With PET-OMAD-S (machine-learned potential), we obtain for Ti2Al in P63/mmc a unit cell volume (Z = 2) of 96.52 Å³.

With r²SCAN+rVV10, we obtain for cadmium zinc telluride (CdZn4Te5) in P3m1 a cell volume of 587.0 Å³ and a number of atoms in the cell of 20.

Calculations on CuAu-I-type MnPt with PET-OMat-S (machine-learned potential) (remark: doubtful: it relaxed to a cell whose proportions differ from the given one's by over 8%) yield a volume of the conventional unit cell of 29.97 Å³, a number of atoms in the cell of 2 and a volume per atom of 14.98 Å³.

With GFN1-xTB (tight binding), we obtain for graphite (C) in P63/mmc a unit cell volume (4 atoms) of 34.18 Å³.

With r²SCAN+rVV10, we obtain for cesium rubidium hydride (Cs3Rb2H5) in C2/m a cell volume (20 atoms) of 585.4 Å³.

With DFT-r2SCAN, we obtain for intermetallic ScSn3 in Cmcm a volume of the unit cell (16 atoms) of 395.0 Å³.

With DFT-PBE, we obtain for Ag (elemental silver) a volume of the unit cell (4 atoms) of 71.34 Å³ and a volume per atom of 17.83 Å³.

With r²SCAN+SOC, we obtain for RhRb3ClF5 in Cm a volume of the conventional unit cell (Z = 2) of 472.9 Å³.

Calculations on zirconium niobium nitride (Zr5NbN6) in P-6m2 with SevenNet-l3i5 (machine-learned potential) yield a unit cell volume of 144.5 Å³, a number of atoms in the cell of 12 and a volume per atom of 12.05 Å³.

With DFT-r2SCAN, we obtain for Ag5Cl5F2 in C2/m a cell volume of 496.3 Å³ and a number of formula units Z of 2.

With DFT (LDA), we obtain for face-centered cubic hafnium a cell volume V of 82.57 Å³ and a number of atoms in the cell of 4.

With DFT (LDA), we obtain for AlGaAsSb in P3m1 a volume of the unit cell of 102.4 Å³ and a number of formula units Z of 1.

With DFT-r2SCAN, we obtain for strontium cobalt nickel silicide (SrCoNiSi2) in I-4m2 a volume of the unit cell (10 atoms) of 167.3 Å³.

With r²SCAN+U+rVV10, we obtain for Sr2FeO3Br in P4/nmm a unit cell volume of 233.9 Å³, a number of atoms in the cell of 14 and a volume per atom of 16.71 Å³.

Calculations on InGaAlSb3 in P3m1 with PET-OMAD-S+D3(BJ) (machine-learned potential) yield a volume of the conventional unit cell of 177.8 Å³ and a number of formula units Z of 1.

With r²SCAN+U, we obtain for actinium zinc cobalt oxide (Ac2ZnCoO6) in Fm-3m a cell volume (40 atoms) of 482.8 Å³.

Calculations on CdI2-type vanadium dichloride in P-3m1 with DFT-PBE yield a conventional cell volume of 74.43 Å³ and a number of formula units Z of 1.

Calculations on GaP (gallium(III) phosphide) with DFT-r2SCAN yield a unit cell volume of 162.3 Å³ and a number of atoms in the cell of 8.

Calculations on MgTe2 (magnesium ditelluride) in P63/mmc with PET-OMAD-S (machine-learned potential) yield a unit cell volume (6 atoms) of 192.3 Å³.

With MS-B86bl, we obtain for intermetallic YNiAlGa in Cmc21 a unit cell volume (Z = 4) of 280.8 Å³ and a volume per atom of 17.55 Å³.

With DFT-PBE, we obtain for Si2CGe in R3m a conventional cell volume (hexagonal axes, 12 atoms) of 185.9 Å³.

With r²SCAN+rVV10, we obtain for CsSbClF3 in I-42m a unit cell volume (48 atoms) of 1093 Å³.

With DFT-PBEsol, we obtain for calcium tin arsenide (Ca2Sn3As) in Cm a cell volume V of 618.3 Å³, a number of formula units Z of 4 and a volume per atom of 25.76 Å³.

Calculations on MgTaRh2 in Fm-3m with rSCAN yield a cell volume of 243.9 Å³, a number of atoms in the cell of 16 and a volume per atom of 15.25 Å³.